compound	symmetry	system	functional	electronic density of states near the Fermi level (within about 0.4 eV) [states/eV per atom]
Al<sub>3</sub>SnSr<sub>2</sub>	R-3m	Ga<sub>Al</sub>, sublattice concentration 1/12	DFT-HSE06	0.327